Calculated properties

NaSrZnBi in F-43m by SevenNet-0 (machine-learned potential) → longitudinal speed of sound in a polycrystal 2.501 km/s, transverse speed of sound in a polycrystal 1.050 km/s, elastic Debye temperature 113.2 K
monoclinic Sr₄LaO(BO₃)₃ in Cm by r²SCAN (remark: signs depend on the cell's orientation) → Pockels coefficient (r23) -0.65 pm/V, Pockels coefficient (r11) 0.31 pm/V, Pockels coefficient (r51) 0.16 pm/V, Pockels coefficient (r13) 0.15 pm/V
monoclinic Na₂CN₂ in C2/m by HSE → mean electron effective mass 0.65 m_e
spinel Zn₂SiO₄ by r²SCAN (remark: without LO-TO splitting) → highest zone-center phonon frequency 829 cm-1
tetragonal titanium tungsten chromium nitride TiWCr₂N₂ in P4mm, O replacing N (O_{N}) (next to 1 Cr, 1 Ti and 4 W), 1 in 8 by HSE → density of states within about 0.4 eV of the Fermi level 0.301 states/eV per atom
Al₀.₅Ga₀.₅As on (001) GaAs with Te substitution for As at the interface, 1.56×10¹⁴ per cm² by HSE → energy relative to the main interface site (in place of As, in the interior of GaAs) -0.01 eV, energy relative to the main interface site (in place of As, in the third atomic layer of GaAs) 0.00 eV, energy relative to the main interface site (in place of As, in the first atomic layer of GaAs) 0.01 eV, energy relative to the main interface site (in place of As, in the interior of Al0.5Ga0.5As) -0.01 eV
monoclinic Ho₂Te₄O₁₁ in C2/c, at 300 K by r²SCAN → lattice thermal conductivity 2.5 W/(m K), isotopically pure lattice thermal conductivity 2.5 W/(m K), lattice thermal conductivity in 100 nm grains 1.8 W/(m K), lattice thermal diffusivity 1.1 mm²/s, isochoric heat capacity 2.28 MJ/(m³ K), heat capacity weighted anharmonic linewidth percent of frequency 2.4
a-Ge₂₂As₁₉Te₂₈Se₃₁ by r²SCAN+rVV10 (remark: a learned potential made the glass) → density 4.82 g/cm³
tetragonal ZrMn₂Zn₃ intermetallic in P4/mmm, -3% biaxial strain in the (001) plane by rVV10+SOC → calculated band gap 0.0 eV
eulytine-type Bi₄Ge₃O₁₂ by r²SCAN+rVV10 → isotropic shear modulus 46.9 GPa, isotropic Young's modulus 113 GPa, isotropic Poisson's ratio 0.206, elastic constant C11 131 GPa, elastic constant C12 30.8 GPa, elastic constant C13 30.8 GPa; vs observed: C11 = 115.8 GPa (single crystal, 298 K), C12 = 27 GPa (single crystal, 298 K)
a-La₁₈.₁₈Si₁₈.₁₈O₆₃.₆₄ (at.%), interstitial Mg (Mgᵢ) by HSE (remark: this method failed its lab check; a learned potential made the glass) → standard deviation over sites of the transition level above valence band (+2/+1) 0.41 eV, standard deviation over sites of the transition level above valence band (+1/0) 0.34 eV, standard deviation over sites of the transition level above valence band (+2/0) 0.26 eV
bcc SF₆ by LDA → lowest optical phonon at the zone centre (negative if imaginary) 17.97 cm⁻¹